At the DFT-r2SCAN level, monoclinic Al2 Ba3 O8 Y1 (P2/c) shows a depth of the other spin channel's band edge below the valence band maximum of 0.04 eV and an opposite-spin conduction band edge above the CBM of 3.35 eV.

According to r²SCAN+rVV10, triclinic C26H32Cl2N4NiO2 (P-1) has a depth of the other spin channel's band edge below the valence band maximum of 0.39 eV and an opposite-spin conduction band edge above the CBM of 0.85 eV.

According to r²SCAN+U, rhombohedral Ac3 Ce1 K4 O8 (R-3m) has a depth of the other spin channel's band edge below the valence band maximum of 2.50 eV and an opposite-spin conduction band edge above the CBM of 0.01 eV.

According to r²SCAN+U, monoclinic Ba2 Ce1 O6 Ta1 (C2/m) has a depth of the other spin channel's band edge below the valence band maximum of 3.09 eV and an opposite-spin conduction band edge above the CBM of 0.08 eV.

At the r²SCAN+rVV10 level, trigonal Br6 Li1 Na1 Pa1 (P-31c) shows a depth of the other spin channel's band edge below the valence band maximum of 2.30 eV and an opposite-spin conduction band edge above the CBM of 0.37 eV.

According to DFT-r2SCAN, trigonal O6 Pt1 Pu1 Sr1 (P-31c) has a depth of the other spin channel's band edge below the valence band maximum of 0.27 eV and an opposite-spin conduction band edge above the CBM of 0.62 eV.

According to r²SCAN+U, monoclinic Cl8 Pb2 Pu1 Tl1 (P2/m) has a depth of the other spin channel's band edge below the valence band maximum of 0.67 eV and an opposite-spin conduction band edge above the CBM of 1.01 eV.

At the DFT-r2SCAN level, K2RhCl2F4 (I4/mmm) shows a depth of the other spin channel's band edge below the valence band maximum of 0.23 eV and an opposite-spin conduction band edge above the CBM of 1.44 eV.

At the r²SCAN+rVV10 level, monoclinic Eu1 Na4 Se6 Si2 (C2) shows a depth of the other spin channel's band edge below the valence band maximum of 2.27 eV and an opposite-spin conduction band edge above the CBM of 0.22 eV.

According to r²SCAN+rVV10, triclinic C22H26Br2CuN2O4 (P-1) has a depth of the other spin channel's band edge below the valence band maximum of 0.07 eV and an opposite-spin conduction band edge above the CBM of 0.89 eV.

According to r²SCAN+U, triclinic Ni1 O24 P6 V3 (P1) has a depth of the other spin channel's band edge below the valence band maximum of 0.37 eV and an opposite-spin conduction band edge above the CBM of 0.85 eV.

At the DFT-r2SCAN level, monoclinic Be1 Eu1 O5 Sm2 (P21/c) shows a depth of the other spin channel's band edge below the valence band maximum of 3.66 eV and an opposite-spin conduction band edge above the CBM of 0.26 eV.

According to r²SCAN+U, trigonal Cl6 Mg1 Na1 Np1 (P-31c) has a depth of the other spin channel's band edge below the valence band maximum of 1.93 eV and an opposite-spin conduction band edge above the CBM of 0.84 eV.

At the r²SCAN+rVV10 level, orthorhombic Hg1 S5 Sr2 U1 (Cmc21) shows a depth of the other spin channel's band edge below the valence band maximum of 1.09 eV and an opposite-spin conduction band edge above the CBM of 0.46 eV.

At the r²SCAN+U level, orthorhombic F8 Fe1 Na6 (Immm) shows a depth of the other spin channel's band edge below the valence band maximum of 1.69 eV and an opposite-spin conduction band edge above the CBM of 0.15 eV.

At the DFT-r2SCAN level, cubic F6 Pa1 Zn1 (Fm-3m) shows a depth of the other spin channel's band edge below the valence band maximum of 4.41 eV and an opposite-spin conduction band edge above the CBM of 0.32 eV.

According to r²SCAN+U, monoclinic Ca2 Ga1 Mo1 O6 (P21/c) has a depth of the other spin channel's band edge below the valence band maximum of 1.76 eV and an opposite-spin conduction band edge above the CBM of 0.56 eV.

According to r²SCAN+U+rVV10, CsNiIrBr6 (P312) has a depth of the other spin channel's band edge below the valence band maximum of 0.01 eV and an opposite-spin conduction band edge above the CBM of 0.23 eV.

At the r²SCAN+U level, hexagonal O8 V3 Zn2 (P63mc) shows a depth of the other spin channel's band edge below the valence band maximum of 1.21 eV and an opposite-spin conduction band edge above the CBM of 0.60 eV.

According to r²SCAN+U, Mn3Ti3Te2O16 (Cm) has a depth of the other spin channel's band edge below the valence band maximum of 1.16 eV and an opposite-spin conduction band edge above the CBM of 0.01 eV.

According to r²SCAN+U, tetragonal F8 Fr3 Mo1 (I-42m) has a depth of the other spin channel's band edge below the valence band maximum of 1.59 eV and an opposite-spin conduction band edge above the CBM of 0.41 eV.